First-principles data

- monoclinic K3Sm(PO4)2 (#11), V_Sm: HSE (remark: By its imaginary polar vibration the perfect crystal would distort at 0 K, and these numbers are for the undistorted form; 4f levels left out) (-2/-3) thermodynamic transition level above the valence band edge 1.49 eV, (-2/-3) thermodynamic transition level below the conduction band edge 5.35 eV
- CsEuAsS3 (P21/c): r²SCAN+rVV10 conduction-band effective mass 18° off the bc-plane normal 1.3 m_0, effective mass of electrons at an angle of 18° to the crystallographic c axis 1.9 m_0, electron mass parallel to the b-axis 3.3 m_0
- tetragonal Rb2NpI2Cl4 (#139): r²SCAN+U EFG tensor eigenvalue V_zz for Rb 1.28 ×10²¹ V/m², (V_xx − V_yy)/V_zz at the Rb site 0.00, Rb quadrupolar coupling constant C_Q (absolute value) 4.13 MHz, position of the highest-frequency peak in the rubidium NQR spectrum 2.07 MHz, EFG tensor eigenvalue V_zz for I 12.3 ×10²¹ V/m², (V_xx − V_yy)/V_zz at the I site 0.00
- trigonal PdSnF6 (#163): r²SCAN (remark: without LO-TO splitting) highest phonon wavenumber at q = 0 (without LO–TO splitting) 618 cm⁻¹
- BaPdGe3 (I4mm), neutral Ba vacancy, Ba-rich: r²SCAN E_form 3.81 eV
- rhombohedral YTiP2 (#166): r²SCAN occupation n_4d per Y atom 2.2, occupation n_3d per Ti atom 2.8, occupied Ti 3d band centre relative to E_F -2.78 eV, occupation n_3p per P atom 3.9, occupied P 3p band centre relative to E_F -3.41 eV
- Na2NiVF7 (Imma): HSE largest absolute integrated magnetization in any Ni atomic sphere 1.75 μB, largest absolute integrated magnetization in any V atomic sphere 1.54 μB
- tetragonal Ti4SnSb (#107): r²SCAN ⟨q_Bader⟩(Ti) 0.90 e, ⟨q_Bader⟩(Sn) -1.77 e, ⟨q_Bader⟩(Sb) -1.83 e
- orthorhombic SrPtIn (#62), (101)-oriented surface, SrPt-terminated, with Sr beneath: r²SCAN electron work function 2.64 eV
- tetragonal Cu4Si (#87), (121)-oriented surface, Cu4Si-terminated, with Cu4Si beneath: r²SCAN tensile surface stress τ averaged over in-plane directions 3.0 N/m
- WNi8 (I4/mmm): MACE-MPA-0 (machine-learned potential) mean atomic volume 11.4 Å^3/atom
- zinc-blende GeSi (#216), Co_Ge: r²SCAN with HSE06 band edges (+1/0) thermodynamic transition level above the valence band edge 0.03 eV, (+1/0) thermodynamic transition level below the conduction band edge 1.07 eV, (0/-1) thermodynamic transition level above the valence band edge 0.45 eV, (0/-1) thermodynamic transition level below the conduction band edge 0.65 eV, (-1/-2) thermodynamic transition level above the valence band edge 1.04 eV, (-1/-2) thermodynamic transition level below the conduction band edge 0.06 eV
- defect chalcopyrite ZnGa2Te4 (I-4): G0W0 with spin-orbit coupling calculated E_gap 1.81 eV [experiment: band gap 1.35 eV (defect chalcopyrite, 298 K, structure uncertain)]
- cubic Mg4Rh7Sb6 (#229): r²SCAN occupation n_4d per Rh atom 8.6, occupied Rh 4d band centre relative to E_F -2.76 eV, occupation n_5s per Sb atom 1.6, occupied Sb 5s band centre relative to E_F -10.46 eV, occupation n_5p per Sb atom 3.6, occupied Sb 5p band centre relative to E_F -4.25 eV
- triclinic MgSb2F12 (#2): PET-MAD-S 1.6+D3(BJ) (machine-learned potential) VRH shear modulus G 19.95 GPa, isotropic Young's modulus in the Voigt–Reuss–Hill (VRH) scheme 47.10 GPa, maximum zone-centre vibrational frequency of the computational cell 708.7 cm⁻¹, ν (Hill average) 0.180
- tetragonal Li2Ti2NiPdGa2 (#115): r²SCAN shifted to the HSE06 gap n_∞ 4.60, clamped-ion dielectric permittivity ε(∞) 21.1, real part of the complex refractive index at 589 nm 5.26, long-wavelength birefringence 0.065, 589 nm birefringence 0.388, optical absorption edge at 1 μm⁻¹ (direct transitions only) 1.37 eV